Y₂Pd₄Au₃ (C2/m, No. 12) / r²SCAN / E_hull 86 meV per atom / cohesive energy of the solid 4.59 eV per atom / N(E_F) 0.34 per eV per atom / band value of the electronic specific heat coefficient 7.11 mJ/(mol K²) / mass density 11.91 g/cm³ / formation enthalpy with spin-orbit coupling -0.710 eV per atom